Q: What does r²SCAN give for triclinic zirconium titanium vanadium oxide ZrTiV2O8 (P1)?
A: The mean distance from Ti to its 7 nearest neighbours is 2.137 Å.